Calculated properties

Formula & Space group & Theory & Remark & Result \\
\hline
Ga$_{4}$Sc$_{4}$Sr$_{8}$O$_{19}$ & Cm & DFT (r2SCAN) & - & cell volume (70 atoms) 1012 Å³ \\
hexagonal lanthanum sesquioxide & - & PET-OMat-S (machine-learned potential) & - & cell volume 82.94 Å³; number of atoms in the cell 5; volume per atom 16.59 Å³ \\
InAlSc$_{3}$YAs$_{6}$ & Pmm2 & DFT-PBEsol & - & cell volume (12 atoms) 251.7 Å³ \\
Ni$_{6}$Sc$_{7}$Sb$_{7}$ & I$\bar{4}$m2 & DFT-PBE & - & cell volume 793.6 Å³; number of atoms in the cell 40; volume per atom 19.84 Å³ \\
CuAuTiMg & F$\bar{4}$3m & PET-MAD-S 1.6 (machine-learned potential) & - & cell volume 253.7 Å³; number of formula units Z 4 \\
D019 SnTi$_{3}$ & P6$_{3}$/mmc & CHGNet 0.3.0 (machine-learned potential) & - & cell volume 144.1 Å³; number of atoms in the cell 8 \\
HfTi6N7 & C2/m & DFT (r2SCAN) & - & cell volume 276.1 Å³; number of formula units Z 2; volume per atom 9.860 Å³ \\
PtTi$_{3}$S$_{4}$Se$_{2}$Te$_{2}$ & P1 & BEEF-vdW & - & cell volume 287.4 Å³; number of formula units Z 1 \\
KMg4As3 & R-3m & hybrid DFT (HSE06) & - & cell volume (hexagonal axes) 605.8 Å³; number of atoms in the cell 24 \\
WPt4 & I4/m & DFT-PBEsol & - & cell volume (Z = 2) 150.0 Å³ \\
Ti3FeIr2Ga2Al & Amm2 & DFT (r2SCAN) & - & cell volume (Z = 4) 529.2 Å³ \\
IrRu$_{7}$La$_{3}$BaB$_{8}$ & P$\bar{1}$ & DFT (r2SCAN) & - & cell volume 614.4 Å³; number of atoms in the cell 40 \\
Mn$_{3}$Ti$_{2}$Y & P4/mmm & MACE-MPA-0 (machine-learned potential) & - & cell volume (6 atoms) 96.14 Å³; volume per atom 16.02 Å³ \\
SnCu$_{2}$GeO$_{6}$ & Pmm2 & r2SCAN+D3(BJ) & not the ground state; doubtful: two programs disagree under rVV10 & cell volume 118.8 Å³; number of atoms in the cell 10 \\
ZnY$_{2}$Si$_{3}$ & Fddd & DFT (r2SCAN) & - & cell volume 1822 Å³; number of formula units Z 16 \\
La6YSe8 & Fm-3m & r2SCAN+rVV10 & - & cell volume 1766 Å³; number of atoms in the cell 60 \\